YSe2 (space group P21/c) by HSE06 + SOC -> undoped carriers of each sign (300 K) 5e+14 per cm³, undoped carriers of each sign (600 K) 2.5e+17 per cm³, undoped carriers of each sign (900 K) 2.5e+18 per cm³
Cd2HgS3 (space group Cmc21, orthorhombic) by HSE06 + SOC -> undoped carriers of each sign (900 K) 1.6e+15 per cm³
CuYSrTeS2 (space group Cmcm, orthorhombic) by HSE06 + SOC -> undoped carriers of each sign (900 K) 1.4e+16 per cm³
Ir3TbB2 (space group P6/mmm, hexagonal) by r2SCAN + SOC (remark: The undoped crystal's own electrons and holes change the coefficient by 10 μV/K or more up to 10²¹ per cm³ at 300 K, up to 10²¹ at 600 K and up to 10²¹ at 900 K, and the second set's often at heavier doping and lower temperature too. Those values, of which some even have their sign reversed, hang on the overlap, and on giving electrons and holes the same relaxation time. r2SCAN can close a real gap. In the DFT code and without spin-orbit coupling, HSE06 gives these bands no gap) -> undoped carriers of each sign (300 K) 2.5e+21 per cm³, undoped carriers of each sign (600 K) 2.7e+21 per cm³, undoped carriers of each sign (900 K) 2.8e+21 per cm³
loellingite FeAs2 by HSE06 + SOC -> undoped carriers of each sign (900 K) 7e+16 per cm³
CdZnSe2 (space group Cm) by HSE06 + SOC -> undoped carriers of each sign (900 K) 3.5e+14 per cm³
BaIn2As2 (space group P2/m) by r2SCAN + SOC (remark: The undoped crystal's own electrons and holes change the coefficient by 10 μV/K or more up to 10¹⁸ per cm³ at 600 K and up to 10¹⁹ at 900 K, and the second set's often at heavier doping and lower temperature too. Those values hang on the gap, and on giving electrons and holes the same relaxation time. r2SCAN usually makes a gap too narrow. HSE06 gives these bands a gap of 0.67 eV) -> undoped carriers of each sign (300 K) 2.3e+14 per cm³, undoped carriers of each sign (600 K) 9.3e+16 per cm³, undoped carriers of each sign (900 K) 1e+18 per cm³
Ba6Te2Se3S (space group C2/m, monoclinic) by r2SCAN + SOC -> undoped carriers of each sign (900 K) 8e+14 per cm³